Formula; Space group; Case; Theory; Refractive index at 589 nm with excitons; experiment
spinel zinc gallium oxide; Fd-3m; at 6 GPa; HSE06+BSE; 1.945; ZnGa2O4 (spinel, Fd-3m) at ambient pressure: refractive index 1.948 (single crystal, at 600 nm, ellipsometry)
Mg3ZnSi2O8; R-3m; -; HSE06+BSE; 1.775; -
SrCaOsH6; F-43m; -; HSE06+BSE; 2.204; -
Mg2OS; Pmmn; -; HSE06+BSE; 2.287; -